We ran r²SCAN on YNi3Ge2 (space group C2/m) and found that its net magnetization is 0.046 T and its DOS spin polarization at E_F is 1 %.
When valence-band holes in tetragonal Rb2TeBr6 (space group No. 87) is calculated with r2SCAN+SOC, the (S²σ/τ)_max at T = 300 K is 17 ×10¹⁰ W/(m K² s), the (S²σ/τ)_max at T = 600 K is 24 ×10¹⁰ W/(m K² s) and the (S²σ/τ)_max at T = 900 K is 24 ×10¹⁰ W/(m K² s).
We ran PBEsol+DMFT at 600 K with a fixed double counting, paramagnetic on Fe5Co6Ge (space group No. 71) and found that its band gap of the paramagnetic state from DMFT is 0.0 eV, its highest DMFT-calculated instantaneous local moment along the quantization axis is 2.73 μB and its maximum persistent local magnetic moment along one axis in the paramagnetic state (DMFT) is 2.51 μB.
We ran r²SCAN on Ag2In2Ga (space group No. 12) and found that its V_zz at the Ag nucleus is 6.54 ×10²¹ V/m², its Ag-site field-gradient asymmetry parameter is 0.76, its V_zz at the In nucleus is -6.97 ×10²¹ V/m², its In-site field-gradient asymmetry parameter is 0.82, its absolute value of eQV_zz/h at the indium nucleus is 130 MHz and its highest ν_NQR(In) is 20.5 MHz.